Computed values

Crystal  Symmetry  Theory  Result
AmPuBa<sub>2</sub>O<sub>6</sub>  Immm, no. 71  r2SCAN+U  saturation magnetization 0.61 T
C<sub>14</sub>H<sub>28</sub>CuN<sub>2</sub>O<sub>12</sub>S<sub>2</sub>  P-1, no. 2  r2SCAN+rVV10  saturation magnetization 0.022 T
CdMn7O12  Im-3  r2SCAN+U  saturation magnetization 1.56 T; spin polarization at the Fermi level 100 %
Co<sub>9</sub>Ta<sub>2</sub>Y  R-3m, no. 166  r2SCAN meta-GGA  saturation magnetization 1.02 T; spin polarization at the Fermi level -45 %
Sc<sub>3</sub>Se<sub>2</sub>  R-3m, no. 166  r2SCAN meta-GGA  saturation magnetization 0.083 T; spin polarization at the Fermi level -23 %
Al<sub>3</sub>PuB<sub>4</sub>O<sub>12</sub>  C2, no. 5  r2SCAN meta-GGA  saturation magnetization 0.32 T
Ba3Sr4Ca  Immm  r2SCAN meta-GGA  saturation magnetization 0.007 T; spin polarization at the Fermi level 14 %
Al<sub>7</sub>Fe<sub>5</sub>Sc  Imm2, no. 44  r2SCAN meta-GGA  saturation magnetization 0.65 T; spin polarization at the Fermi level -17 %
RhNi<sub>3</sub>Fe  P1, no. 1  r2SCAN meta-GGA  saturation magnetization 1.23 T; spin polarization at the Fermi level -61 %
Nb<sub>2</sub>YbNa<sub>2</sub>O<sub>7</sub>  Imm2, no. 44  r2SCAN meta-GGA  saturation magnetization 0.019 T; spin polarization at the Fermi level -84 %
Rh<sub>2</sub>Sc<sub>3</sub>Y<sub>2</sub>  C2/m, no. 12  r2SCAN meta-GGA  saturation magnetization 0.064 T; spin polarization at the Fermi level 25 %
RhBa<sub>3</sub>N<sub>3</sub>  P6<sub>3</sub>/m, no. 176  r2SCAN meta-GGA  saturation magnetization 0.039 T; spin polarization at the Fermi level -27 %